glassy FeTiB (atomic ratio Fe:Ti:B = 68:15:17) by r2SCAN (remark: a learned potential made the glass) → lattice vibrational entropy at 300 K 3.09 k_B per atom, zero point energy E_ZP 46.7 meV atom⁻¹
WMn4Al3 (P4/mmm) by r2SCAN → energy above the convex hull 101 meV atom⁻¹, E_coh per atom 4.11 eV/atom, density of states at the Fermi level 0.32 per eV per atom, bare linear specific-heat coefficient γ_b 6.00 mJ/(mol K²), density 7.61 g/cm3, formation energy E_f calculated with spin–orbit coupling (SOC) -0.145 eV/atom
ScPdGa (#62) by PBEsol+DMFT → Sommerfeld coefficient 3.195 mJ/(mol K²)
Zr5Ge2Sb (I4/mcm) by r2SCAN → energy above the convex hull 0.0 meV atom⁻¹, E_coh per atom 5.71 eV/atom, density of states at the Fermi level 0.81 per eV per atom, bare linear specific-heat coefficient γ_b 15.36 mJ/(mol K²), density 7.28 g/cm3, formation energy E_f calculated with spin–orbit coupling (SOC) -0.862 eV/atom
K₃BiOs₂O₉ (#164) by r2SCAN → energy above the convex hull 57 meV atom⁻¹, E_coh per atom 4.53 eV/atom, density of states at the Fermi level 0.34 per eV per atom, bare linear specific-heat coefficient γ_b 12.0 mJ/(mol K²), density 6.94 g/cm3, formation energy E_f calculated with spin–orbit coupling (SOC) -1.390 eV/atom
RhPt₂Mg₃ (#123) by PBEsol+DMFT → Sommerfeld coefficient 4.146 mJ/(mol K²)
Pt₂ZnAl (#123) by r2SCAN → energy above the convex hull 40 meV atom⁻¹, E_coh per atom 4.94 eV/atom, density of states at the Fermi level 0.21 per eV per atom, bare linear specific-heat coefficient γ_b 1.96 mJ/(mol K²), density 14.09 g/cm3, formation energy E_f calculated with spin–orbit coupling (SOC) -0.806 eV/atom
Sn₂SbSe (#99) by r2SCAN+rVV10 → energy above the convex hull 36 meV atom⁻¹, E_coh per atom 3.32 eV/atom, density of states at the Fermi level 0.25 per eV per atom, bare linear specific-heat coefficient γ_b 2.40 mJ/(mol K²), density 6.45 g/cm3, formation energy E_f calculated with spin–orbit coupling (SOC) -0.204 eV/atom
Hf₂SnSb₃ (#115) by r2SCAN → energy above the convex hull 37 meV atom⁻¹, E_coh per atom 4.35 eV/atom, density of states at the Fermi level 0.31 per eV per atom, bare linear specific-heat coefficient γ_b 4.44 mJ/(mol K²), density 9.77 g/cm3, formation energy E_f calculated with spin–orbit coupling (SOC) -0.410 eV/atom
Au₉Zn₄ (#87) by r2SCAN → energy above the convex hull 11 meV atom⁻¹, E_coh per atom 2.98 eV/atom, density of states at the Fermi level 0.27 per eV per atom, bare linear specific-heat coefficient γ_b 8.5 mJ/(mol K²), density 15.82 g/cm3, formation energy E_f calculated with spin–orbit coupling (SOC) -0.164 eV/atom
Sc₅Ti₃N₈ (#166) by r2SCAN → energy above the convex hull 4 meV atom⁻¹, E_coh per atom 6.62 eV/atom, density of states at the Fermi level 0.27 per eV per atom, bare linear specific-heat coefficient γ_b 10.2 mJ/(mol K²), density 4.73 g/cm3
LuCu₆N₈ (#225) by PBEsol+DMFT → Sommerfeld coefficient 33.62 mJ/(mol K²)
La₂Ir₃PtGe₄ (#115) by r2SCAN → energy above the convex hull 42 meV atom⁻¹, E_coh per atom 5.93 eV/atom, density of states at the Fermi level 0.48 per eV per atom, bare linear specific-heat coefficient γ_b 11.2 mJ/(mol K²), density 11.8 g/cm3, formation energy E_f calculated with spin–orbit coupling (SOC) -0.871 eV/atom
Cu₅Sn₄ with platinum occupying 2 out of 15 copper sites by r2SCAN → reaction volume change ΔV/V_0 (elements → compound) -6.39 %, Δ_fH -0.1303 eV/atom, energy with respect to the most stable combination of other phases 0.0165 eV/atom
Y3PdO (Cmcm) by r2SCAN, harmonic → r2SCAN ratio of the top to the bottom of the first phonon gap (1 if gapless) 1, E_ZPE (r2SCAN) 28.3 meV atom⁻¹, vib. entropy (298 K, r2SCAN) 181.0 J/(mol K)
Y₈AuGe₅ (#82) by r2SCAN → energy above the convex hull 45 meV atom⁻¹, E_coh per atom 4.93 eV/atom, density of states at the Fermi level 0.50 per eV per atom, bare linear specific-heat coefficient γ_b 16.4 mJ/(mol K²), density 6.08 g/cm3, formation energy E_f calculated with spin–orbit coupling (SOC) -0.952 eV/atom
NaTa₃O₈ (#14) by r2SCAN, quasi-harmonic to first order, at constant pressure, with the electrons' part, if any → C_p(300 K) from r2SCAN 227 J/(mol K)
SrLaSi₃ (#63) by r2SCAN → energy above the convex hull 25 meV atom⁻¹, E_coh per atom 4.56 eV/atom, density of states at the Fermi level 0.46 per eV per atom, bare linear specific-heat coefficient γ_b 5.45 mJ/(mol K²), density 4.33 g/cm3
Zr6MnS2 (P-62m) by r2SCAN → energy above the convex hull 117 meV atom⁻¹, E_coh per atom 5.56 eV/atom, density of states at the Fermi level 0.70 per eV per atom, bare linear specific-heat coefficient γ_b 14.76 mJ/(mol K²), density 6.58 g/cm3
Ce₃NiGe₂ (#62) by r2SCAN → energy above the convex hull 0.0 meV atom⁻¹, E_coh per atom 4.83 eV/atom, density of states at the Fermi level 0.83 per eV per atom, bare linear specific-heat coefficient γ_b 11.76 mJ/(mol K²), density 7.04 g/cm3
LaFeAl (#12) by r2SCAN → energy above the convex hull 139 meV atom⁻¹, E_coh per atom 4.23 eV/atom, density of states at the Fermi level 0.40 per eV per atom, bare linear specific-heat coefficient γ_b 2.82 mJ/(mol K²), density 5.62 g/cm3
BaCo₂Ga₃Al₆ (#191) by r2SCAN → energy above the convex hull 65 meV atom⁻¹, E_coh per atom 3.84 eV/atom, density of states at the Fermi level 0.14 per eV per atom, bare linear specific-heat coefficient γ_b 4.0 mJ/(mol K²), density 4.90 g/cm3
rock-salt BaSe by PBEsol → average linear thermal expansion coefficient at 300 K 13.91 ×10⁻⁶ K⁻¹, thermodynamic Grüneisen parameter γ_th at 300 K 1.456, C_P(T = 300 K) 49.84 J/(mol K), entropy at 298.15 K 91.24 J/(mol K) [observed: standard entropy = 90.8 J/(mol K) (B1, 298.15 K)]
Nd₃MnBi₅ (#193) by r2SCAN+rVV10 → energy above the convex hull 76 meV atom⁻¹, density of states at the Fermi level 0.37 per eV per atom, bare linear specific-heat coefficient γ_b 7.83 mJ/(mol K²), density 9.86 g/cm3, M_tot (excl. 4f) 3.87 μB per formula unit, formation energy E_f calculated with spin–orbit coupling (SOC) -0.753 eV/atom
Ti₃Si (#86) by r2SCAN → energy above the convex hull 8 meV atom⁻¹, E_coh per atom 5.21 eV/atom, density of states at the Fermi level 0.69 per eV per atom, bare linear specific-heat coefficient γ_b 6.56 mJ/(mol K²), density 4.35 g/cm3
NiRhPdSn (#119) by r2SCAN → energy above the convex hull 55 meV atom⁻¹, E_coh per atom 4.66 eV/atom, density of states at the Fermi level 0.65 per eV per atom, bare linear specific-heat coefficient γ_b 6.12 mJ/(mol K²), density 10.88 g/cm3, formation energy E_f calculated with spin–orbit coupling (SOC) -0.289 eV/atom
Mg₂NbPd₃ (#123) by PBEsol+DMFT → Sommerfeld coefficient 5.538 mJ/(mol K²)
W₃Fe (#65) by r2SCAN → energy above the convex hull 110 meV atom⁻¹, E_coh per atom 7.03 eV/atom, density of states at the Fermi level 0.49 per eV per atom, bare linear specific-heat coefficient γ_b 4.64 mJ/(mol K²), density 16.86 g/cm3, formation energy E_f calculated with spin–orbit coupling (SOC) 0.117 eV/atom
Cu₄ScTe₄ (#121) by r2SCAN → energy above the convex hull 54 meV atom⁻¹, E_coh per atom 3.59 eV/atom, density of states at the Fermi level 0.46 per eV per atom, bare linear specific-heat coefficient γ_b 9.81 mJ/(mol K²), density 6.12 g/cm3, formation energy E_f calculated with spin–orbit coupling (SOC) -0.401 eV/atom
Hf₄InAsN₂ (#187) by r2SCAN → energy above the convex hull 79 meV atom⁻¹, E_coh per atom 6.29 eV/atom, density of states at the Fermi level 0.32 per eV per atom, bare linear specific-heat coefficient γ_b 6.08 mJ/(mol K²), density 12.06 g/cm3, formation energy E_f calculated with spin–orbit coupling (SOC) -1.256 eV/atom
In₅Ga₂Bi₂ (#64) by r2SCAN+rVV10 → energy above the convex hull 70 meV atom⁻¹, E_coh per atom 2.66 eV/atom, density of states at the Fermi level 0.46 per eV per atom, bare linear specific-heat coefficient γ_b 9.90 mJ/(mol K²), density 8.03 g/cm3, formation energy E_f calculated with spin–orbit coupling (SOC) 0.046 eV/atom
Y₃Co₂Ni₇ (#166) by r2SCAN → energy above the convex hull 31 meV atom⁻¹, E_coh per atom 4.81 eV/atom, density of states at the Fermi level 0.72 per eV per atom, bare linear specific-heat coefficient γ_b 20.5 mJ/(mol K²), density 7.72 g/cm3